First-principles data

KC<sub>2</sub>O<sub>3</sub>F<sub>3</sub> (space group No. 8) by PBE0 -> calculated direct band gap 7.88 eV, density ρ 1.58 g/cm^3, decomposition energy (negative if stable) 28 meV/atom
ScTaO<sub>4</sub> (scandium tantalate) (space group No. 109) by PBEsol -> calculated direct band gap 3.49 eV
K<sub>2</sub>PdF<sub>6</sub> (potassium hexafluoropalladate(IV)) (space group No. 164) by r2SCAN -> calculated direct band gap 2.61 eV
Li<sub>5</sub>CSe<sub>2</sub> (space group No. 87) by HSE06 -> calculated direct band gap 4.63 eV
Pb<sub>2</sub>(SO<sub>4</sub>)F<sub>2</sub> (lead fluoride sulfate) (space group No. 15) by r2SCAN -> calculated direct band gap 4.33 eV
Na7Bi3O10 (space group C2/m) by r²SCAN+D3 -> calculated direct band gap 1.55 eV
KCO<sub>2</sub>(NO<sub>3</sub>) (space group No. 1) by r2SCAN -> calculated direct band gap 4.05 eV
marcasite-type OsAs<sub>2</sub> by HSE06 -> calculated direct band gap 1.59 eV
Cs<sub>2</sub>GeSbAs (space group No. 2) by HSE06 -> calculated direct band gap 1.46 eV
tetragonal bismuth oxide iodide (space group No. 129) by HSE06 -> calculated direct band gap 2.64 eV [observed: smallest direct gap 1.94 eV (298 K, optical absorption)]
Rb3NaBe2F8 (space group P-3m1) by HSE06 -> calculated direct band gap 9.15 eV
Gd2WO6 (space group Ccce) by r2SCAN -> calculated direct band gap 3.45 eV
LiBC (lithium borocarbide) (space group No. 194) by HSE06 -> calculated direct band gap 1.95 eV
CsMgAlF<sub>6</sub> (space group No. 74) by HSE06 -> calculated direct band gap 9.52 eV
CsGe2Br5 (space group Cm) by HSE06+D3 -> calculated direct band gap 1.99 eV, density ρ 4.30 g/cm^3, decomposition energy (negative if stable) 18 meV/atom
ordered Cs<sub>0.75</sub>Rb<sub>0.25</sub>Br (space group No. 229) by HSE06 -> calculated direct band gap 5.51 eV
ZnSiTe<sub>3</sub> (space group No. 12) by HSE06 -> calculated direct band gap 1.67 eV
HgSe<sub>3</sub>S<sub>3</sub> (space group No. 2) by HSE06 -> calculated direct band gap 1.92 eV
RbReO<sub>2</sub>Cl<sub>4</sub> (space group No. 1) by HSE06 -> calculated direct band gap 2.41 eV
Cu3PS4 (space group Pmn21) by HSE06 -> calculated direct band gap 2.35 eV
Sm<sub>5</sub>Mg<sub>4</sub>N<sub>7</sub>S<sub>4</sub> (space group No. 123) by r²SCAN+rVV10 (remark: 4f levels left out) -> calculated direct band gap 0.23 eV
ordered K<sub>0.5</sub>Na<sub>0.5</sub>AlS<sub>2</sub> (space group No. 4) by HSE06 -> calculated direct band gap 4.63 eV
LiMg₂MnH₆ (space group Fm3̄m) by HSE06 -> calculated direct band gap 3.90 eV
delta-lithium aluminum oxide by HSE06 -> calculated direct band gap 8.37 eV, density ρ 3.54 g/cm^3, decomposition energy (negative if stable) 35 meV/atom [observed: density 3.51 g/cm³ (δ)]